Simulation summary

According to r2SCAN+D3(BJ), C₂H₆Hg [#14] (P = 2 GPa) has a mean atomic volume of 9 Å³/atom.